DFT results

formula	space group	case	theory	remark	result	lab value
Ca2MgAl2Si3O12	P1	-	r2SCAN meta-GGA	-	per-atom electron population of the occupied Al(3p) states 0.7; band center ε_3p − E_VBM of occupied Al states -3.54 eV; per-atom electron population of the occupied Si(3p) states 0.9; band center ε_3p − E_VBM of occupied Si states -4.47 eV; per-atom electron population of the occupied O(2p) states 5.2; band center ε_2p − E_VBM of occupied O states -2.48 eV	-
ZnInAsTe	R3m	-	r2SCAN+rVV10	-	vibrational Helmholtz free energy at 50 K 24 meV per atom; vibrational Helmholtz free energy at 100 K 18 meV per atom; vibrational Helmholtz free energy at 200 K -6 meV per atom; vibrational Helmholtz free energy at 298 K -42 meV per atom; vibrational Helmholtz free energy at 600 K -196 meV per atom; vibrational Helmholtz free energy at 1000 K -459 meV per atom	-
rhombohedral MnSnTe₂	R3̄m	-	r2SCAN+rVV10	-	arithmetic mean of the phonon frequencies 91 cm-1; Debye temp. (from avg. phonon frequency) 175 K; max. phononic bandgap width 0 cm-1; phonon zero-point energy E_ZP 17.0 meV per atom; constant-volume specific heat capacity at 298 K 0.229 J/(g K)	-
double perovskite La₂MgGeO₆	-	V(O)	r2SCAN with HSE06 band edges	-	zero-phonon line for hole capture in charge state 0 3.26 eV; lattice relaxation energy for hole capture by the 0 charge state 1.42 eV; mean phonon energy of the q → q + 1 hole-capture transition with q = 0 49 meV; lower-bound estimate of the Huang–Rhys parameter S for hole trapping in charge state 0 28.8; classical barrier for nonradiative hole capture in charge state 0 0.60 eV; emission peak energy for radiative hole capture in charge state 0 1.85 eV	-
monoclinic La₃Cu₂Sn₄	C2/m	-	r2SCAN meta-GGA	-	calculated band gap in the presence of spin-orbit coupling 0.00 eV	-
orthorhombic SrZnZr₂N₄	Cmcm	-	r2SCAN shifted to the HSE06 gap	-	calculated absorption threshold measured from the band-gap energy 0.46 eV; photon energy hν at the 10 per micron onset of direct absorption 2.81 eV; optical absorption coefficient for vertical transitions at a wavelength of 589 nm 4.8 per μm; ideal PCE at 0.5 μm absorber thickness (direct transitions only) 19.1 %	-
Mg8SeSTe6	Pm	-	DFT (PBEsol)	-	lowest optical phonon frequency at Γ (imaginary shown as negative) 38.17 cm-1	-
trigonal Ta₃Zr₂CN₄	P3m1	-	r2SCAN meta-GGA	-	ρ 11.46 g/cm³; average nearest-neighbour interatomic distance 2.235 Å; cell parameter a 3.024 Å; c lattice constant 14.51 Å; average of the 6 shortest interatomic distances from the Zr site 2.333 Å	-
AlSb/InAs on InAs(110)	-	-	HSE06 + SOC	-	conduction band offset E_c(InAs) − E_c(AlSb) -1.339 eV; valence band offset E_v(AlSb) − E_v(InAs) 0.277 eV; calculated band gap of AlSb 1.362 eV; calculated band gap of InAs 0.300 eV	the interface of AlSb with InAs: conduction band offset 1.35 eV (AlSb's edge is the higher, 300 K); the interface of InAs with AlSb: valence band offset 0.11 eV (AlSb's edge is the higher, 300 K)
Ba7In2P	C2/c	-	r2SCAN meta-GGA	-	calculated band-gap energy 0.00 eV	-
La2AgGa3	Cm	-	DFT (PBEsol)	without LO-TO splitting	maximum zone-center phonon frequency (no LO-TO splitting) 197 cm-1	-
trigonal ordered GaSe₀.₆₂₅S₀.₃₇₅	P3m1	Ge(Ga) (site 2 of 8), 1 in 24	r2SCAN+D3(BJ)	-	cell parameter a 3.702 Å; c lattice constant 31.70 Å; avg. dopant–NN distance (4 neighbors) 2.470 Å; relative change in volume per atom 0.425 %	-
tetragonal Li₃MgV₂Pd₁₈	I4mm	-	SevenNet-0 (machine-learned potential)	-	atomic volume 15.0 A^3/atom	-
monoclinic CsSO₃Cl	P2₁/c	-	r2SCAN meta-GGA	-	heat of formation -1.64 eV per atom	-
Cu(111) on CaF2(110) (fluorite structure)	-	-	r2SCAN+rVV10 with HSE06 band edges	-	Schottky barrier to the conduction band 4.57 eV	-
monoclinic CuScTe₂	C2/m	-	r2SCAN+rVV10	-	energy separation ΔE to the next valence band 0.02 eV	-